We ran r2SCAN meta-GGA on zinc-blende CuI and found that its conventional cell volume (Z = 4) is 218.1 Å³.
When Ti6CrOsRu4 (space group No. 71) is calculated with DFT (PBEsol), the unit cell volume is 336.7 Å³ and the number of formula units Z is 2.
When RhCu2Ga (space group P4/mmm) is calculated with BLYP, the conventional cell volume is 55.76 Å³ and the number of atoms in the cell is 4.
We ran r²SCAN+rVV10 on SiSe3 (space group Cc) and found that its cell volume V is 438.4 Å³ and its number of formula units Z is 4.
When RaHfO3 (space group No. 221) is calculated with HSE06 hybrid DFT, the volume of the unit cell is 74.80 Å³, the number of formula units Z is 1 and the volume per atom is 14.96 Å³.
We ran MACE-MPA-0+D3(BJ) (machine-learned potential) on HfZrTi2O8 (space group Pm) and found that its cell volume (12 atoms) is 130.4 Å³.
When Cr2GaC (space group No. 12) is calculated with HSE06 hybrid DFT (remark: doubtful), the volume of the conventional unit cell is 100.9 Å³ and the number of formula units Z is 2.
When Ca4GeTe5 (space group I4/mmm) is calculated with PET-OMAD-S (machine-learned potential), the unit-cell volume is 603.4 Å³ and the number of atoms in the cell is 20.